Simulation summary

* Li₂YInS₄ (lithium yttrium indium sulfide) (space group P2/m, monoclinic): r2SCAN shifted to the HSE06 gap calculated onset above band gap 0.38 eV, onset of direct absorption at 10 per μm 3.56 eV, direct absorption at 589 nm 0.00 per μm, efficiency of an ideal solar cell 0.5 μm thick by direct absorption 7.9 %